When the BaB₂S₄(0001) surface [R-3c, no. 167] (Ba-terminated, with 3 S beneath, from the bulk band edges) is calculated with HSE06, the surface EA is 3.71 eV.
We ran r²SCAN on the LaTaN₃(001) surface [P2₁/c, no. 14] (remark: may be polar) and found that its specific surface energy is 1.40 J/m2.
When SrPdZn2Ge [Imm2] is calculated with r²SCAN, the imaginary part of the interband dielectric function at 3 eV is 8.1 and the imaginary part of the interband dielectric function at 5 eV is 6.3.
We ran r2SCAN+rVV10 and r2SCAN on AgGaTeSe [Cc] and found that its stiffness coefficient c46 is -1.3 GPa.